Computed values

| Formula | Space group | Method | Remark | Result |
|---|---|---|---|---|
| TiTaPt2AlCu3 | Pmm2 | EAM (force field) | doubtful: it relaxed to a cell whose proportions differ from the given one's by over 8% | cell volume (Z = 1) 113.4 Å³ |
| Sc3Ni2Zn | Fd-3m | r2SCAN | - | cell volume (Z = 16) 1588 Å³; volume per atom 16.54 Å³ |
| LiCuMn2O6 | R3 | r2SCAN | - | cell volume (hexagonal axes) 273.3 Å³; number of formula units Z 3; volume per atom 9.110 Å³ |
| LiCdAlTe3 | Cm | MACE-MPA-0 (machine-learned potential) | - | cell volume 388.3 Å³; number of formula units Z 2 |
| Cs2Mn4O9 | I-42d | PBE+U | - | cell volume 1041 Å³; number of formula units Z 4; volume per atom 17.35 Å³ |
| antifluorite dilithium polonide | - | r2SCAN | - | cell volume (Z = 4) 301.9 Å³ |
| 2H-gallium(III) arsenide | - | PBE | - | cell volume 94.81 Å³; number of atoms in the cell 4; volume per atom 23.70 Å³ |
| LaRuCrSi2 | I-4m2 | PET-OMat-S (machine-learned potential) | - | cell volume 179.4 Å³; number of formula units Z 2 |
| C14 ScFe2 | P63/mmc | PET-OMat-S (machine-learned potential) | - | cell volume 168.7 Å³; number of formula units Z 4; volume per atom 14.06 Å³ |
| lead orthostannate | Pbam | HSE06+D3 | - | cell volume 472.1 Å³; number of atoms in the cell 28 |
| NbWO4 | Cmmm | r2SCAN | - | cell volume 137.4 Å³; number of atoms in the cell 12 |
| CsSr(N3)3 | C2/c | r2SCAN | - | cell volume 730.8 Å³; number of formula units Z 4 |